DFT results

Formula  Symmetry  Functional  Bulk elastic modulus [GPa]
C7H11MnN5O7  P-1, triclinic  r²SCAN+rVV10  22
monoclinic UMo5O16  -  r²SCAN+U  125